First-principles data

Calculations on Na2Mn3Cl8 in R-3m, No. 166 (for T = 300 K) with r2SCAN+U yield a lattice thermal conductivity (a) of 1.7 W/(m K), a lattice thermal conductivity (b) of 1.7 W/(m K) and a lattice thermal conductivity (c) of 1.1 W/(m K).

Calculations on CrV2MoO6 in R3, No. 146 (for T = 600 K) with r2SCAN+U yield a lattice thermal conductivity (a) of 8.1 W/(m K), a lattice thermal conductivity (b) of 8.1 W/(m K) and a lattice thermal conductivity (c) of 9.2 W/(m K).

With r²SCAN, we obtain for LiNbO2 in P63/mmc, No. 194 (for T = 600 K) a lattice thermal conductivity of 8.5 W/(m K), an isotopically pure lattice thermal conductivity of 8.6 W/(m K), a lattice thermal conductivity in 100 nm grains of 7.5 W/(m K), a lattice thermal diffusivity of 2.1 mm²/s, an isochoric heat capacity of 4.02 MJ/(m³ K) and a heat capacity weighted anharmonic linewidth percent of frequency of 4.5.

With r²SCAN, we obtain for KLa2TaO6 in C2/m, No. 12 (for T = 600 K) a lattice thermal conductivity (a) of 2.2 W/(m K), a lattice thermal conductivity (b) of 2.5 W/(m K) and a lattice thermal conductivity (c) of 1.8 W/(m K).

Calculations on Ca2PF in Pmmn, No. 59 (for T = 600 K) with r²SCAN yield a lattice thermal conductivity of 3.2 W/(m K), an isotopically pure lattice thermal conductivity of 3.2 W/(m K), a lattice thermal conductivity in 100 nm grains of 2.7 W/(m K), a lattice thermal diffusivity of 1.7 mm²/s, an isochoric heat capacity of 1.91 MJ/(m³ K) and a heat capacity weighted anharmonic linewidth percent of frequency of 4.2.

With r2SCAN+U, we obtain for CrVO4-type FeVO4 (for T = 600 K) a lattice thermal conductivity of 5.2 W/(m K), an isotopically pure lattice thermal conductivity of 5.2 W/(m K), a lattice thermal conductivity in 100 nm grains of 4.1 W/(m K), a lattice thermal diffusivity of 1.6 mm²/s, an isochoric heat capacity of 3.15 MJ/(m³ K) and a heat capacity weighted anharmonic linewidth percent of frequency of 4.1.

With r2SCAN+rVV10, we obtain for γ-InSe in R3m (at 600 K) a lattice thermal conductivity (a) of 4.9 W/(m K), a lattice thermal conductivity (b) of 4.9 W/(m K) and a lattice thermal conductivity (c) of 0.75 W/(m K).

With r²SCAN, we obtain for defect stannite ZnGa2Se4 (for T = 300 K) a lattice thermal conductivity of 9.4 W/(m K), an isotopically pure lattice thermal conductivity of 9.7 W/(m K), a lattice thermal conductivity in 100 nm grains of 4.8 W/(m K), a lattice thermal diffusivity of 5.7 mm²/s, an isochoric heat capacity of 1.63 MJ/(m³ K) and a heat capacity weighted anharmonic linewidth percent of frequency of 0.72.

Calculations on MgIn2O4 in Imma, No. 74 (for T = 300 K) with r²SCAN yield a lattice thermal conductivity of 20 W/(m K), an isotopically pure lattice thermal conductivity of 20 W/(m K), a lattice thermal conductivity in 100 nm grains of 8.4 W/(m K), a lattice thermal diffusivity of 7.6 mm²/s, an isochoric heat capacity of 2.58 MJ/(m³ K) and a heat capacity weighted anharmonic linewidth percent of frequency of 1.3.

Calculations on Ga2VO4 in Imma (at 600 K) with r2SCAN+U yield a lattice thermal conductivity of 10 W/(m K), an isotopically pure lattice thermal conductivity of 10 W/(m K), a lattice thermal conductivity in 100 nm grains of 6.6 W/(m K), a lattice thermal diffusivity of 2.8 mm²/s, an isochoric heat capacity of 3.67 MJ/(m³ K) and a heat capacity weighted anharmonic linewidth percent of frequency of 2.5.

With r2SCAN+rVV10, we obtain for 1T-SnSe2 (for T = 600 K) a lattice thermal conductivity (a) of 4.7 W/(m K), a lattice thermal conductivity (b) of 4.7 W/(m K) and a lattice thermal conductivity (c) of 0.76 W/(m K).

Calculations on Bi2OS2 in C2/m, No. 12 (for T = 300 K) with r2SCAN+rVV10 yield a lattice thermal conductivity (a) of 1.1 W/(m K), a lattice thermal conductivity (b) of 4.5 W/(m K) and a lattice thermal conductivity (c) of 1.4 W/(m K).

Calculations on CaY2Se4 in Imma (at 600 K) with r2SCAN+rVV10 yield a lattice thermal conductivity of 2.3 W/(m K), an isotopically pure lattice thermal conductivity of 2.3 W/(m K), a lattice thermal conductivity in 100 nm grains of 1.7 W/(m K), a lattice thermal diffusivity of 1.6 mm²/s, an isochoric heat capacity of 1.47 MJ/(m³ K) and a heat capacity weighted anharmonic linewidth percent of frequency of 2.3.

Calculations on BaCuMgF7 in P21/c, No. 14 (for T = 600 K) with r²SCAN yield a lattice thermal conductivity (a) of 1.3 W/(m K), a lattice thermal conductivity (b) of 1.5 W/(m K) and a lattice thermal conductivity (c) of 1.5 W/(m K).

Calculations on CsV3O8 in P21/m (at 600 K) with r²SCAN yield a lattice thermal conductivity (a) of 1.4 W/(m K), a lattice thermal conductivity (b) of 1.4 W/(m K) and a lattice thermal conductivity (c) of 0.61 W/(m K).

Calculations on Al4(P2S6)3 in C2, No. 5 (for T = 300 K) with r2SCAN+rVV10 yield a lattice thermal conductivity (a) of 7.9 W/(m K), a lattice thermal conductivity (b) of 7.9 W/(m K) and a lattice thermal conductivity (c) of 2.5 W/(m K).

Calculations on beta-Li3PO4 in Pmn21 (at 300 K) with r²SCAN yield a lattice thermal conductivity (a) of 16 W/(m K), a lattice thermal conductivity (b) of 13 W/(m K) and a lattice thermal conductivity (c) of 21 W/(m K).

With r²SCAN, we obtain for Sc3GaO6 in R-3 (at 300 K) a lattice thermal conductivity (a) of 13 W/(m K), a lattice thermal conductivity (b) of 13 W/(m K) and a lattice thermal conductivity (c) of 12 W/(m K).

Calculations on RbZn4P3 in P4/mmm, No. 123 (for T = 300 K) with r²SCAN yield a lattice thermal conductivity (a) of 2.6 W/(m K), a lattice thermal conductivity (b) of 2.6 W/(m K) and a lattice thermal conductivity (c) of 0.92 W/(m K).

With r²SCAN, we obtain for YbHCl in P4/nmm, No. 129 (for T = 300 K) a lattice thermal conductivity of 3.2 W/(m K), an isotopically pure lattice thermal conductivity of 3.2 W/(m K), a lattice thermal conductivity in 100 nm grains of 2.2 W/(m K), a lattice thermal diffusivity of 1.7 mm²/s, an isochoric heat capacity of 1.83 MJ/(m³ K) and a heat capacity weighted anharmonic linewidth percent of frequency of 2.7.

With r2SCAN+U, we obtain for NbVO4 in C2/m (at 600 K) a lattice thermal conductivity (a) of 5.5 W/(m K), a lattice thermal conductivity (b) of 8.6 W/(m K) and a lattice thermal conductivity (c) of 5.2 W/(m K).

With r2SCAN+rVV10, we obtain for MnSbS2Br in C2/m (at 300 K) a lattice thermal conductivity of 1.5 W/(m K), an isotopically pure lattice thermal conductivity of 1.5 W/(m K), a lattice thermal conductivity in 100 nm grains of 1.2 W/(m K), a lattice thermal diffusivity of 0.90 mm²/s, an isochoric heat capacity of 1.71 MJ/(m³ K) and a heat capacity weighted anharmonic linewidth percent of frequency of 4.7.

With r2SCAN+rVV10, we obtain for CsTmCoS3 in Cmcm (at 600 K) a lattice thermal conductivity (a) of 2.1 W/(m K), a lattice thermal conductivity (b) of 0.50 W/(m K) and a lattice thermal conductivity (c) of 1.2 W/(m K).

With r²SCAN, we obtain for CuBSeS in Cc, No. 9 (for T = 300 K) a lattice thermal conductivity (a) of 8.0 W/(m K), a lattice thermal conductivity (b) of 7.0 W/(m K) and a lattice thermal conductivity (c) of 8.8 W/(m K).

With r2SCAN+U+rVV10, we obtain for CrBr2 in C2/m, No. 12 (for T = 300 K) a lattice thermal conductivity (a) of 1.9 W/(m K), a lattice thermal conductivity (b) of 8.8 W/(m K) and a lattice thermal conductivity (c) of 0.70 W/(m K).

With r²SCAN, we obtain for Cd2SnGeP4 in I-4, No. 82 (for T = 300 K) a lattice thermal conductivity (a) of 14 W/(m K), a lattice thermal conductivity (b) of 14 W/(m K) and a lattice thermal conductivity (c) of 13 W/(m K).

Calculations on InP3O9 in Cc, No. 9 (for T = 300 K) with r²SCAN yield a lattice thermal conductivity (a) of 1.6 W/(m K), a lattice thermal conductivity (b) of 1.6 W/(m K) and a lattice thermal conductivity (c) of 1.7 W/(m K).

With r²SCAN, we obtain for RbZn(HSeO3)2Cl in P2/c, No. 13 (for T = 300 K) a lattice thermal conductivity of 1.2 W/(m K), an isotopically pure lattice thermal conductivity of 1.2 W/(m K), a lattice thermal conductivity in 100 nm grains of 1.0 W/(m K), a lattice thermal diffusivity of 0.65 mm²/s and an isochoric heat capacity of 1.85 MJ/(m³ K).

Calculations on Sr2Co(SeO3)3 in P-1 (at 300 K) with r2SCAN+U yield a lattice thermal conductivity of 1.3 W/(m K), an isotopically pure lattice thermal conductivity of 1.3 W/(m K), a lattice thermal conductivity in 100 nm grains of 1.1 W/(m K), a lattice thermal diffusivity of 0.62 mm²/s, an isochoric heat capacity of 2.15 MJ/(m³ K) and a heat capacity weighted anharmonic linewidth percent of frequency of 4.0.

Calculations on MgFeAlO4 in P4122, No. 91 (for T = 600 K) with r2SCAN+U yield a lattice thermal conductivity (a) of 8.9 W/(m K), a lattice thermal conductivity (b) of 8.9 W/(m K) and a lattice thermal conductivity (c) of 10 W/(m K).

Calculations on Sr3V2O3S4 in P63, No. 173 (for T = 600 K) with r²SCAN yield a lattice thermal conductivity of 0.83 W/(m K), an isotopically pure lattice thermal conductivity of 0.84 W/(m K), a lattice thermal conductivity in 100 nm grains of 0.76 W/(m K), a lattice thermal diffusivity of 0.42 mm²/s, an isochoric heat capacity of 1.98 MJ/(m³ K) and a heat capacity weighted anharmonic linewidth percent of frequency of 6.1.

With r2SCAN+U, we obtain for SrMnTeO6 in P312, No. 149 (for T = 600 K) a lattice thermal conductivity of 4.9 W/(m K), an isotopically pure lattice thermal conductivity of 5.0 W/(m K), a lattice thermal conductivity in 100 nm grains of 3.9 W/(m K), a lattice thermal diffusivity of 1.8 mm²/s, an isochoric heat capacity of 2.80 MJ/(m³ K) and a heat capacity weighted anharmonic linewidth percent of frequency of 2.0.